First-principles data

* intermetallic ScPd [Pm3̄m, cubic]: r2SCAN √⟨v_F²⟩ 7.29 10⁵ m/s, plasma frequency ω_p along a 6.82 eV, plasma energy along the b direction 6.82 eV, plasma frequency ω_p along c 6.82 eV
* Sr3Zn4Al2 [C2/m]: r2SCAN √⟨v_F²⟩ 4.48 10⁵ m/s, plasma frequency ω_p along a 2.67 eV, plasma energy along the b direction 4.14 eV, plasma frequency ω_p along c 2.98 eV